Calculated properties

Formula	Space group	Case	Functional	Remark	Result
Tb3Cu3Sb4	I-43d	Cu vacancy	HSE06	4f levels left out	transition level above valence band (0/-1) 0.01 eV; transition level below conduction band (0/-1) 0.56 eV
orthorhombic ordered Hg0.5Cd0.5Te	Pmn21, orthorhombic	substitutional lanthanum impurity at the mercury site (La_{Hg})	HSE06	-	transition level above valence band (+1/0) 0.72 eV; transition level below conduction band (+1/0) 0.00 eV
triclinic ruthenium aluminum silicide (Ru3Al2Si3)	P-1, triclinic	aluminum-on-silicon antisite (Al_{Si}), lattice site 2i, frac. coords [0.46, 0.58, 0.65]	r2SCAN with HSE06 band edges	-	transition level above valence band (0/-1) 0.00 eV; transition level below conduction band (0/-1) 0.60 eV
Rh2O3(II)-type indium sesquioxide	-	vacancy on the oxygen sublattice (V_{O}), direct coordinates 0 0.96 0.25, Wyckoff symbol 4c	HSE06	further charges may be stable	transition level above valence band (+2/+1) 2.42 eV; transition level below conduction band (+2/+1) 0.06 eV; transition level above valence band (+1/0) 2.46 eV; transition level below conduction band (+1/0) 0.01 eV